Computed values

iridium; r²SCAN; unit-cell volume (4 atoms) 56.80 Å³
Ac2MgSiN4 [P21/m]; r²SCAN; unit cell volume (Z = 2) 239.0 Å³
Mn₂Ga₂Se₅ [P3̄m1]; r2SCAN+rVV10; volume of the unit cell (9 atoms) 205.8 Å³
gallium arsenide; PET-OMat-S (machine-learned potential); volume of the unit cell 190.6 Å³; number of atoms in the cell 8; volume per atom 23.83 Å³
GaTlF6 [R-3]; PET-MAD-S 1.6 (machine-learned potential); unit-cell volume (hexagonal axes) 318.2 Å³; number of atoms in the cell 24
Hf₄CN₃ [R3̄m]; PET-MAD-S 1.6 (machine-learned potential); unit cell volume (hexagonal axes) 284.7 Å³; number of formula units Z 3
In₄NAs₃ [R3m]; r2SCAN+D4; volume of the conventional unit cell (hexagonal axes) 595.2 Å³; number of atoms in the cell 24
Rb3DyTa2O8 [P-3m1]; r²SCAN; unit cell volume 262.5 Å³; number of formula units Z 1
calcium hexafluoroplatinate [R3̄m]; HSE; volume of the conventional unit cell (hexagonal axes) 305.0 Å³; number of atoms in the cell 24
Ba₂Ir₂RhAuB₄ [C222]; rev-vdW-DF2; unit-cell volume 350.4 Å³; number of formula units Z 2
Ni₂Al₃Ge [Fd3̄m]; GGA-PBE; unit cell volume 1335 Å³; number of atoms in the cell 96; volume per atom 13.91 Å³
Co₄AgCu [Amm2]; r²SCAN; cell volume V 145.2 Å³; number of formula units Z 2; volume per atom 12.10 Å³
HfSiC₂ [P6₃mc]; GGA-PBE; conventional cell volume (Z = 2) 106.5 Å³; volume per atom 13.32 Å³
RbPaS₃ [Pm3̄m]; r2SCAN+rVV10; volume of the unit cell 143.7 Å³; number of atoms in the cell 5
C₁₃H₁₀N₄O₅ [C2]; SevenNet-l3i5+D3(BJ) (machine-learned potential); volume of the unit cell (64 atoms) 613.4 Å³
germanium dioxide [C2/m]; SevenNet-0 (machine-learned potential); volume of the conventional unit cell (18 atoms) 185.0 Å³; volume per atom 10.28 Å³
magnesium oxide [Cmc2₁]; r²SCAN; cell volume V 93.88 Å³; number of atoms in the cell 8
ScGaN₂ [R3̄m]; GGA-PBEsol; cell volume (hexagonal axes, 12 atoms) 124.0 Å³
K₂CuIn₃Se₆ [C2/c]; revPBE; unit cell volume (Z = 8) 3090 Å³; volume per atom 32.19 Å³
Ba₃MoO₆ [P1]; r²SCAN; volume of the conventional unit cell 970.2 Å³; number of formula units Z 6
Zr₃Si₃N₈ [Imm2]; GGA-PBE; conventional cell volume 333.8 Å³; number of atoms in the cell 28
Hf₃Se₂Te₄ [P3̄m1]; HSE06+D3(BJ); conventional cell volume 239.3 Å³; number of atoms in the cell 9
In2AgSn2 [P3m1]; PET-OMat-S (machine-learned potential) (remark: doubtful: it relaxed to a cell whose proportions differ from the given one's by over 8%); unit cell volume 138.9 Å³; number of atoms in the cell 5
VMnNi2Sb2 [P-4m2]; r2SCAN+rVV10; cell volume (6 atoms) 100.4 Å³
La2RhSe [P4/mmm]; HSE; cell volume V 108.9 Å³; number of atoms in the cell 4
LiNiAl₂ [Fm3̄m]; PET-OMAD-S (machine-learned potential); cell volume V (16 atoms) 199.1 Å³
In₂Ga₂PSbN₂ [Pm]; r2SCAN+SOC; unit cell volume (8 atoms) 154.0 Å³
La₄O₄Br₃Cl [Amm2]; HSE; unit cell volume 514.6 Å³; number of formula units Z 2
Mg₂TiHg [P4/mmm]; MACE-MPA-0 (machine-learned potential); unit-cell volume (Z = 1) 78.63 Å³
SrCaZnN₂ [I4mm]; r²SCAN; cell volume V (10 atoms) 175.7 Å³
Na₂Mn(SO₄)F₂ [P1̄]; r²SCAN; unit cell volume (20 atoms) 252.4 Å³
Pd2Au3Ga2 [C2/m]; r²SCAN; conventional cell volume (14 atoms) 224.8 Å³